Calculations on electron carriers in BaZnSi (space group P6_3/mmc) with HSE06 with spin–orbit coupling yield a peak thermoelectric power factor per relaxation time at 300 K of 0.37 ×10¹⁰ W/(m K² s), a peak thermoelectric power factor per relaxation time at 600 K of 1.3 ×10¹⁰ W/(m K² s) and a peak thermoelectric power factor per relaxation time at 900 K of 2.9 ×10¹⁰ W/(m K² s). With r2SCAN with spin–orbit coupling, we obtain for valence-band holes in C2H3AgN4 (space group C2/c) a peak thermoelectric power factor per relaxation time at 300 K of 13 ×10¹⁰ W/(m K² s), a peak thermoelectric power factor per relaxation time at 600 K of 13 ×10¹⁰ W/(m K² s) and a peak thermoelectric power factor per relaxation time at 900 K of 12 ×10¹⁰ W/(m K² s). Calculations on electron carriers in alpha-Bi2O2(SeO3) (space group Aem2) with HSE06 with spin–orbit coupling yield a peak thermoelectric power factor per relaxation time at 300 K of 5.5 ×10¹⁰ W/(m K² s), a peak thermoelectric power factor per relaxation time at 600 K of 12 ×10¹⁰ W/(m K² s) and a peak thermoelectric power factor per relaxation time at 900 K of 15 ×10¹⁰ W/(m K² s). With HSE06 with spin–orbit coupling, we obtain for valence-band holes in Y3GaC (space group Pm-3m) a peak thermoelectric power factor per relaxation time at 300 K of 6.8 ×10¹⁰ W/(m K² s), a peak thermoelectric power factor per relaxation time at 600 K of 22 ×10¹⁰ W/(m K² s) and a peak thermoelectric power factor per relaxation time at 900 K of 33 ×10¹⁰ W/(m K² s).